Computed values

Calculations on the Ca-Co-Sn compound Ca3Co4Sn13 [Pm-3n] with r2SCAN yield a vibrational entropy (50 K) of 130 J/(mol K), a vibrational entropy (100 K) of 338 J/(mol K), a vibrational entropy (200 K) of 632 J/(mol K), a vibrational entropy (298 K) of 820 J/(mol K), a vibrational entropy (600 K) of 1162 J/(mol K) and a vibrational entropy (1000 K) of 1416 J/(mol K).
Calculations on Ca2N2S [C2/c] with r2SCAN yield a vibrational entropy (50 K) of 8.0 J/(mol K), a vibrational entropy (100 K) of 34.0 J/(mol K), a vibrational entropy (200 K) of 88.5 J/(mol K), a vibrational entropy (298 K) of 128.5 J/(mol K), a vibrational entropy (600 K) of 207.0 J/(mol K) and a vibrational entropy (1000 K) of 268.0 J/(mol K).
With r2SCAN, we obtain for lanthanum tungsten nitride (La2WN4) [Fddd] a vibrational entropy (50 K) of 17.5 J/(mol K), a vibrational entropy (100 K) of 53.2 J/(mol K), a vibrational entropy (200 K) of 117.6 J/(mol K), a vibrational entropy (298 K) of 167.3 J/(mol K), a vibrational entropy (600 K) of 272.3 J/(mol K) and a vibrational entropy (1000 K) of 357.7 J/(mol K).
With r2SCAN, we obtain for NaP4N7 [C2/c] a vibrational entropy (50 K) of 4 J/(mol K), a vibrational entropy (100 K) of 24 J/(mol K), a vibrational entropy (200 K) of 80 J/(mol K), a vibrational entropy (298 K) of 137 J/(mol K), a vibrational entropy (600 K) of 283 J/(mol K) and a vibrational entropy (1000 K) of 418 J/(mol K).
Calculations on Y3Au3Sb4 [I-43d] with r2SCAN yield a vibrational entropy (50 K) of 69 J/(mol K), a vibrational entropy (100 K) of 182 J/(mol K), a vibrational entropy (200 K) of 336 J/(mol K), a vibrational entropy (298 K) of 431 J/(mol K), a vibrational entropy (600 K) of 603 J/(mol K) and a vibrational entropy (1000 K) of 730 J/(mol K).
With r2SCAN+rVV10, we obtain for In2Te2S [Imm2] a vibrational entropy (50 K) of 45.0 J/(mol K), a vibrational entropy (100 K) of 98.0 J/(mol K), a vibrational entropy (200 K) of 170.0 J/(mol K), a vibrational entropy (298 K) of 216.5 J/(mol K), a vibrational entropy (600 K) of 302.0 J/(mol K) and a vibrational entropy (1000 K) of 365.0 J/(mol K).
Calculations on magnesium manganese telluride (MgMn2Te4) [Fd-3m] with r2SCAN+rVV10 yield a vibrational entropy (50 K) of 50.4 J/(mol K), a vibrational entropy (100 K) of 122.5 J/(mol K), a vibrational entropy (200 K) of 224.7 J/(mol K), a vibrational entropy (298 K) of 289.8 J/(mol K), a vibrational entropy (600 K) of 409.5 J/(mol K) and a vibrational entropy (1000 K) of 498.4 J/(mol K).
Calculations on Na2Y2O(BO3)2 [P21/c] with r2SCAN yield a vibrational entropy (50 K) of 12 J/(mol K), a vibrational entropy (100 K) of 56 J/(mol K), a vibrational entropy (200 K) of 156 J/(mol K), a vibrational entropy (298 K) of 239 J/(mol K), a vibrational entropy (600 K) of 420 J/(mol K) and a vibrational entropy (1000 K) of 572 J/(mol K).
With r2SCAN, we obtain for Ti4C3N [Pm-3m] a vibrational entropy (50 K) of 1.6 J/(mol K), a vibrational entropy (100 K) of 12.8 J/(mol K), a vibrational entropy (200 K) of 56.0 J/(mol K), a vibrational entropy (298 K) of 103.2 J/(mol K), a vibrational entropy (600 K) of 216.8 J/(mol K) and a vibrational entropy (1000 K) of 312.8 J/(mol K).
Calculations on ordered Ba0.5Ca1.5Ge [Pmc21] with r2SCAN yield a vibrational entropy (50 K) of 17.7 J/(mol K), a vibrational entropy (100 K) of 48.6 J/(mol K), a vibrational entropy (200 K) of 93.0 J/(mol K), a vibrational entropy (298 K) of 121.2 J/(mol K), a vibrational entropy (600 K) of 172.5 J/(mol K) and a vibrational entropy (1000 K) of 210.6 J/(mol K).
With r2SCAN, we obtain for yttrium molybdenum oxide (Y2MoO6) [I41/acd] a vibrational entropy (50 K) of 13.5 J/(mol K), a vibrational entropy (100 K) of 47.7 J/(mol K), a vibrational entropy (200 K) of 121.5 J/(mol K), a vibrational entropy (298 K) of 182.7 J/(mol K), a vibrational entropy (600 K) of 316.8 J/(mol K) and a vibrational entropy (1000 K) of 425.7 J/(mol K).
Calculations on calcium iron niobium oxide (Ca2FeNbO6) [P21/c] with r2SCAN+U yield a vibrational entropy (50 K) of 7 J/(mol K), a vibrational entropy (100 K) of 40 J/(mol K), a vibrational entropy (200 K) of 122 J/(mol K), a vibrational entropy (298 K) of 193 J/(mol K), a vibrational entropy (600 K) of 346 J/(mol K) and a vibrational entropy (1000 K) of 468 J/(mol K).